Cd5S2Se3 (space group R3m) (+0.5% (0001) biaxial strain) was studied in r2SCAN, where its lowest optical phonon frequency at Γ (imaginary shown as negative) equals 25.21 1/cm.